formula & space group & functional & remark & magnetic moment [μB/formula unit] \\
\hline
Ga2GeSi2Te3 & P-3m1 & optB86b-vdW & - & 0.00 \\
B6 Sc1 V1 Zr1 & P$\bar{6}$m2 & r²SCAN & - & 0.00 \\
La1 P1 S4 Th2 & P2$_{1}$/c & r2SCAN+rVV10 & - & 0.00 \\
Rb2UBr6 & Fm-3m & HSE06+SOC & - & 1.54 \\
PuGa & I4/mmm & GGA-PBEsol & another spin order may be lower & 5.38 \\
Hf1 Nb2 Ru4 Ti1 & P4/mmm & GGA-PBE & - & 0.00 \\
Au3 Mg1 Pd4 & I4/mmm & r²SCAN & - & 0.00 \\
Heusler Co$_{2}$NbAl & Fm$\bar{3}$m & r²SCAN & - & 2.0 \\
Ag1 Ni1 O4 Ta1 & P4$_{3}$22 & PBE+U & - & 0.00 \\
Nb2 S4 Se2 Ta1 & P3m1 & r2SCAN+rVV10 & - & 2.3 \\
Ca2AuIn & P4/mmm & r²SCAN & - & 0.00 \\
Ag2 Mg1 O4 & I4$_{1}$/amd & r²SCAN & - & 0.00 \\
O1 Ti3 & P$\bar{3}$1m & r²SCAN & - & 0.00 \\
Fe1 Mo1 Sn1 & F$\bar{4}$3m & r²SCAN & - & 0.00 \\
vacancy-ordered double perovskite Cs$_{2}$HfI$_{6}$ & - & r2SCAN+rVV10 & - & 0.00 \\
Br8 Fe1 Tl5 & I$\bar{4}$ & r2SCAN+U+rVV10 & - & 0.00 \\